Simulation summary

PBE0 predicts that TiSiC2 in P3m1 has a theoretical band-gap energy of 2.32 eV.
r2SCAN meta-GGA gives tetragonal SmOF in P4/nmm (remark: 4f moments left out) a total magnetic moment per atom of 0.00 μB per atom.
HSE06 hybrid DFT gives H4 K1 Na1 Pt1 in Pmmm a V/N of 15.5 A^3/atom.
r2SCAN+rVV10 predicts that NaWO3(OH)·H2O in P21 has a total magnetic moment per atom of 0.00 μB per atom.
r2SCAN+rVV10 gives Cl1 K3 S3 in Ama2 a crystal density of 2.01 g cm⁻³, a signed distance to the hull of all other phases (positive above) of 60 meV per atom and a cohesive energy of the solid of 3.19 eV per atom.
r2SCAN meta-GGA predicts that a (010)-oriented Cd2 Mg1 Se1 Te2 surface in Cm (slab thickness = 11.2 Å) has a γ_surf of 0.33 J/m².
r2SCAN meta-GGA gives Cl6 Fr2 La1 Na1 in Fm-3m an electronic dielectric permittivity ε_el (r2SCAN meta-GGA) of 2.69.
DFT (PBEsol) predicts that a (001)-oriented N5 Ti3 Zr2 surface in C2/m (slab thickness = 14.6 Å) has a vacuum work function of 2.27 eV.